Computed values

formula & space group & method & result \\
\hline
Sc2ZnS4 & Fd-3m, #227 & r²SCAN & cell volume (Z = 8) 1155 Å³ \\
MoHfO4 & Cmmm, #65 & GGA-PBEsol & conventional cell volume 142.8 Å³; number of formula units Z 2 \\
InHfSc & P4/nmm, #129 & GGA-PBEsol & volume of the unit cell 136.6 Å³; number of atoms in the cell 6 \\
Zn2CdMgO4 & Cm, #8 & GGA-PBEsol & unit cell volume 206.2 Å³; number of formula units Z 2 \\
Pt2La3B2N3 & I4/mmm, #139 & r²SCAN & volume of the conventional unit cell (Z = 2) 306.2 Å³ \\
GaB5N3P3 & P3m1, #156 & LDA & unit-cell volume (Z = 1) 113.8 Å³; volume per atom 9.481 Å³ \\
Cu2PbO2 & C2/c & GGA-PBE & volume of the conventional unit cell (Z = 4) 315.6 Å³ \\
bct Sn & I4/mmm & PET-OMat-S (machine-learned potential) & unit-cell volume (2 atoms) 55.55 Å³; volume per atom 27.77 Å³ \\
WIr & P4/mmm & LDA & unit cell volume (Z = 1) 29.09 Å³; volume per atom 14.54 Å³ \\
skutterudite CoP3 & - & GGA-PBEsol & conventional cell volume 446.1 Å³; number of atoms in the cell 32 \\
VLiK2O4 & Cmc21, #36 & r²SCAN & unit cell volume 494.7 Å³; number of formula units Z 4; volume per atom 15.46 Å³ \\
Al4PAsSb2 & Amm2, #38 & r2SCANh & unit cell volume 402.8 Å³; number of formula units Z 2 \\